DFT results

L12 FePd3 (Pm-3m)
functional: vdW-DF-cx
net moment per formula unit: 4.30 μB

Fe3As (Pm-3m)
functional: HSEsol
net moment per formula unit: 8.77 μB

NiCrS<sub>2</sub> (P-3m1)
functional: r2SCAN
net moment per formula unit: 2.0 μB

iron(II,III) oxide (F-43m)
functional: revPBE
remark: another spin order may be lower
net moment per formula unit: 9.00 μB

bismuth sulfochloride (P2<sub>1</sub>/m)
functional: r2SCAN+rVV10
net moment per formula unit: 0.00 μB

BaCoMnF<sub>7</sub> (C2)
functional: PBE+U
net moment per formula unit: 0.00 μB

FeGe2TaO6 (Fm-3m)
functional: PBEsol
remark: another spin order may be lower
net moment per formula unit: 1.00 μB

BaCaCdGa<sub>2</sub>GeO<sub>8</sub> (P3)
functional: r2SCAN
net moment per formula unit: 0.00 μB

IrCo (I41/amd)
functional: LDA
net moment per formula unit: 0.58 μB

Cu<sub>3</sub>ZrO<sub>5</sub> (P-1)
functional: r2SCAN
net moment per formula unit: 0.00 μB

intermetallic Ca₅CePd₆ (Cmmm)
functional: r2SCAN
net moment per formula unit: 0.81 μB

Ni3Si2 (Pnma)
functional: r2SCAN
net moment per formula unit: 0.00 μB